Computed values

1. cubic RbKZnTe (No. 216): RS-DDH theoretical energy gap 2.47 eV
2. rhombohedral Rb2Na(CO3)2 (No. 166): HSE06 theoretical energy gap 0.00 eV